DFT results

KMgBO3 (P213, #198) by r2SCAN+U, scaled to measurement => r²SCAN+U emission energy Eem of Mn²⁺ 1.95 eV
Ta2Co2Al (P4/mbm, #127), substitutional Ge on the Al site, 1-in-6 replacement by PBEsol => substitutional energy 0.38 eV
CaAg2 (Imma), +3% biaxial strain in the (010) plane, other dimensions held by PBEsol (remark: without LO-TO splitting) => highest-frequency Γ mode without LO–TO splitting 185 cm⁻¹
La8PtSn2 (C2/m, #12) by r2SCAN => plasma frequency ωp 2.14 eV, RMS Fermi velocity 2.52 ×10⁵ m/s, product of resistivity and mean free path 28.7 ×10⁻¹⁶ Ω m², lowest Drude plasma frequency 1.77 eV, Drude plasma energy (maximum over directions) 2.40 eV, ρ0λ along the best axis 23.3 ×10⁻¹⁶ Ω m²
Zr2Pd2Al (P4/mbm, #127) by r2SCAN => average net Bader charge per Zr atom 1.63 e, average net Bader charge per Pd atom -1.73 e, average net Bader charge per Al atom 0.19 e
(110) CuNbO3 surface (C2/m, #12), top layer O, then O and Cu by r2SCAN => occupied surface-state level above the bulk VBM 0.67 eV, average surface stress (fxx + fyy)/2 (positive in tension) 0.7 N/m
Cu2HfTe2S (C2/m, #12), substitutional N on the S site by r2SCAN with HSE06 band edges => E(0/1-) - E_VBM 0.02 eV, E_CBM - E(0/1-) 0.38 eV
Cs2HgClBr3 (Immm, #71) by PBEsol => me* 0.53 m_0
Ba3LaTe4 (Cmmm, #65) by r2SCAN+rVV10 (remark: metallic, and in good metals electrons carry most of the heat) => ratio of bulk to shear moduli (K/G) 1.81, vl 3.49 km/s, vt 1.97 km/s, average speed of sound 2.19 km/s, Debye temp. 190 K, minimum lattice thermal conductivity 0.35 W m⁻¹ K⁻¹
(111) Au2AsP2 surface (C2/m, #12) by r2SCAN => work function φ 5.19 eV
La3AgSiS7 (P63, #173), substitutional Co on the La site by HSE06 => E(2+/1+) - E_VBM 0.21 eV, E_CBM - E(2+/1+) 2.58 eV, E(1+/1-) - E_VBM 0.26 eV, E_CBM - E(1+/1-) 2.54 eV, E(1-/2-) - E_VBM 2.28 eV, E_CBM - E(1-/2-) 0.52 eV
Mg2Pt2In (C2/c) by r2SCAN => electronic density of states N(EF) with SO coupling 0.25 per eV per atom